{"compound": "KPbCuCl4", "space_group": "P21/m", "method": "r2SCAN+rVV10", "electric field gradient Vzz at Cu [×10²¹ V/m²]": -2.67, "η of the EFG at Cu": 0.74, "abs(CQ) for Cu [MHz]": 14.2, "highest nuclear quadrupole resonance frequency of copper [MHz]": 7.74}
{"compound": "MgZr2Ti", "space_group": "P4/mmm", "method": "DFT (r2SCAN)", "maximum ρλ over the transport axes [×10⁻¹⁶ Ω m²]": 21.7}